Calculated properties

MgNbB4 (P6/mmm) / DFT-r2SCAN / convex hull distance ΔE_hull: 11 meV per atom / cohesive energy Ec: 6.00 eV/atom / density of states at the Fermi level: 0.34 per eV per atom / bare electronic specific heat coefficient γ: 4.74 mJ/(mol K²) / crystal density: 4.71 g/cm^3
HfPd4Au3 (P4/mmm) / DFT-r2SCAN / convex hull distance ΔE_hull: 0.0 meV per atom / cohesive energy Ec: 4.64 eV/atom / density of states at the Fermi level: 0.21 per eV per atom / bare electronic specific heat coefficient γ: 4.08 mJ/(mol K²) / crystal density: 15.19 g/cm^3 / ΔHf (incl. SOC): -0.519 eV/atom
CaNi2P2 (P4/nmm) / DFT-r2SCAN / convex hull distance ΔE_hull: 53 meV per atom / cohesive energy Ec: 4.51 eV/atom / density of states at the Fermi level: 0.59 per eV per atom / bare electronic specific heat coefficient γ: 6.90 mJ/(mol K²) / crystal density: 5.09 g/cm^3
beta-lithium orthotantalate (Li3TaO4) / DFT-r2SCAN / mass density at 300 K: 5.79 g/cm^3 / static bulk modulus B0: 101 GPa / bulk modulus B at 0 K: 95 GPa / bulk modulus B at 300 K: 92 GPa / Cp at 300 K: 156.0 J/(mol K) / mass-specific heat capacity at 300 K: 0.586 kJ/(kg K)